{"formula": "AlBN2", "sg": "Pmma", "xc": "rev-vdW-DF2", "conventional cell volume (Z = 2) [Å³]": 93.36, "volume per atom [Å³]": 11.67}
{"formula": "Ca2VO4", "sg": "Cmce", "xc": "r2SCAN meta-GGA", "unit cell volume [Å³]": 330.1, "number of atoms in the cell": 28}
{"formula": "Ba2Au2SnSbGe4", "sg": "Amm2", "xc": "r2SCAN meta-GGA", "conventional cell volume [Å³]": 500.4, "number of formula units Z": 2, "volume per atom [Å³]": 25.02}
{"formula": "Pt2RhSi", "sg": "Cmcm", "xc": "r2SCAN meta-GGA", "cell volume V [Å³]": 240.2, "number of formula units Z": 4, "volume per atom [Å³]": 15.01}
{"formula": "AgCd2AlTe4", "sg": "I-42m", "xc": "r2SCAN meta-GGA", "unit cell volume [Å³]": 526.9, "number of formula units Z": 2, "volume per atom [Å³]": 32.93}
{"formula": "Cs2NaAsBr2Cl4", "sg": "I4/mmm", "xc": "r2SCAN+rVV10", "unit-cell volume (Z = 2) [Å³]": 599.5}
{"formula": "Mg4Hg3ZnSi8P16", "sg": "I-4", "xc": "r2SCANh", "unit cell volume [Å³]": 1320, "number of formula units Z": 2}
{"formula": "AlGaP2", "sg": "Pmn21", "xc": "MACE-MPA-0 (machine-learned potential)", "volume of the unit cell [Å³]": 174.1, "number of atoms in the cell": 8}